First-principles data

Task: estimate the PBEsol result for orthorhombic BaPdP2 [Cmcm, no. 63].
Answer: cell volume V (16 atoms) 325.1 Å³

Task: estimate the r2SCAN result for tetragonal Cu2AgZn3 [P4/mmm, no. 123].
Answer: unit cell volume 80.76 Å³ and number of formula units Z 1

Q: What does MS2 give for tetragonal ZrCuAg2 [I4/mmm, no. 139]?
A: The volume of the unit cell (Z = 2) is 134.5 Å³.

Q: What does PBE give for cubic dititanium carbide?
A: The unit cell volume is 643.6 Å³ and the number of atoms in the cell is 48.

Q: What does HSE06 give for tetragonal FePt3 [I4/mmm, no. 139] (remark: doubtful)?
A: The volume of the conventional unit cell is 118.1 Å³, the number of atoms in the cell is 8 and the volume per atom is 14.76 Å³.

Q: What does r2SCAN+rVV10 give for orthorhombic K2LiHgCl5 [Cmc21, no. 36]?
A: The unit cell volume (Z = 4) is 910.4 Å³ and the volume per atom is 25.29 Å³.

Q: What does PBEsol give for monoclinic YInF6 [C2, no. 5]?
A: The volume of the conventional unit cell (Z = 2) is 305.2 Å³.

Task: estimate the r2SCAN+rVV10 result for rhombohedral RbAgCl2 [R-3m, no. 166].
Answer: volume of the conventional unit cell (hexagonal axes) 480.1 Å³, number of formula units Z 3 and volume per atom 40.01 Å³

Q: What does r2SCAN give for K2Be2PAs [P-6m2]?
A: The unit cell volume is 130.4 Å³, the number of formula units Z is 1 and the volume per atom is 21.74 Å³.

Task: estimate the PBEsol result for monoclinic K3Mg2BiO6 [C2/m, no. 12].
Answer: unit cell volume (Z = 2) 326.1 Å³

Q: What does HSE06 give for rhombohedral Co3Si2 [R-3m, no. 166] (remark: doubtful)?
A: The cell volume (hexagonal axes, 30 atoms) is 377.8 Å³.

Task: estimate the LDA result for C15 ScAl2 [Fd-3m, no. 227].
Answer: cell volume (Z = 8) 408.6 Å³ and volume per atom 17.02 Å³